Computed values

[PBE] Mg2Zr3Zn4 in I4/mmm: theoretical density = 5.72 g/cc, formation energy ΔE_cp relative to the most competing phases = 23 meV per atom, cohesive energy per atom = 3.10 eV/atom, D(E_F) = 0.44 per eV per atom
[r²SCAN+rVV10] PaCl4 in #141: net magnetic moment μ = 0.00 μB/atom